According to r2SCAN with HSE06's shift, amorphous Zn75Si14Ga11 oxide (remark: a learned potential made the glass) has a real part of the refractive index at 633 nm of 1.902.

At the r2SCAN with HSE06's shift level, a-Si95N5 (2.344 g/cc) (remark: a learned potential made the glass; this method failed a lab check: refractive index) shows a real part of the refractive index at 633 nm of 4.274.

According to r2SCAN with HSE06's shift, a-Si60C40 (2.569 g/cc) (remark: a learned potential made the glass; this method failed a lab check: refractive index) has a real part of the refractive index at 633 nm of 3.292.

According to r2SCAN with HSE06's shift, amorphous Zn40In28Hf18Ge14 oxide (remark: a learned potential made the glass) has a real part of the refractive index at 633 nm of 2.019.

At the r2SCAN with HSE06's shift level, a-Si62N38 (2.332 g/cc) (remark: a learned potential made the glass; this method failed a lab check: refractive index) shows a real part of the refractive index at 633 nm of 2.897.

According to r2SCAN with HSE06's shift, a-(Al2O3)0.287(SnO2)0.529(In2O3)0.184 (remark: a learned potential made the glass) has a real part of the refractive index at 633 nm of 1.927.

At the r2SCAN with HSE06's shift level, amorphous Si64N21H8O7 at 2.140 g/cm³ (remark: a learned potential made the glass; this method failed a lab check: refractive index) shows a real part of the refractive index at 633 nm of 2.992.

According to r2SCAN with HSE06's shift, a-(In2O3)0.434(Al2O3)0.205(SnO2)0.361 (remark: a learned potential made the glass) has a real part of the refractive index at 633 nm of 2.000.

At the r2SCAN with HSE06's shift level, a-B42C41Si10H7 (2.721 g/cc) (remark: a learned potential made the glass; this method failed a lab check: refractive index) shows a real part of the refractive index at 633 nm of 2.977.